DFT results

crystal	space group	system	functional	remark	ε(-/2-) − E$_v$ [eV]	E$_c$ − ε(-/2-) [eV]
Sr(SCN)2	C2/c	Sr vacancy	r2SCAN with HSE06 band edges	further charges may be stable	1.98	3.03